Simulation summary

## Ta3Nb3As3SbP2 in C2, #5
optPBE-vdW results
energy of mixing from TaNbAsP and TaNbAsSb in the Imm2 structure: 41.89 meV/atom